Task: estimate the r2SCAN+D4 result for SeS3 (Im-3m).
Answer: unit cell volume 144.9 Å³ and number of atoms in the cell 8

Q: What does SevenNet-0 (machine-learned potential) give for BaSrZr2Se6 (P-6m2)?
A: The unit cell volume is 286.5 Å³ and the number of formula units Z is 1.

Q: What does r2SCAN+rVV10 give for NiFeSi (P63/mmc)?
A: The volume of the conventional unit cell (6 atoms) is 66.48 Å³.

Task: estimate the r2SCAN result for antifluorite Li2Te (Fm-3m).
Answer: cell volume V 274.6 Å³ and number of formula units Z 4

Q: What does r2SCAN give for CH2N2 (Fdd2)?
A: The volume of the unit cell (Z = 8) is 220.4 Å³.

Q: What does r2SCAN give for PdRh2Mg6 (P-3m1)?
A: The cell volume V is 150.5 Å³ and the number of atoms in the cell is 9.

Task: estimate the MACE-MPA-0 (machine-learned potential) result for CdAg2 (Fd-3m).
Answer: conventional cell volume 489.2 Å³ and number of atoms in the cell 24

Q: What does N12 give for InAgMgSe2S (Cm)?
A: The conventional cell volume (12 atoms) is 308.1 Å³.